Simulation summary

SevenNet-0 (machine-learned potential) gives Nb4Mo8IrRh3 in Cm (+3% biaxial strain in the (001) plane) a V/N of 16.7 Å³ per atom.
PET-OMAD-S (machine-learned potential) predicts that Mg<sub>3</sub>InN in #221 has a V/N of 16.6 Å³ per atom.
GFN1-xTB (tight binding) predicts that SnSiGe<sub>2</sub> in #160 (+1.5% biaxial strain in the (0001) plane) has a V/N of 25.8 Å³ per atom.
r2SCAN+rVV10 gives Sr<sub>2</sub>RhPt<sub>3</sub>Bi<sub>4</sub> in #115 a V/N of 25.0 Å³ per atom.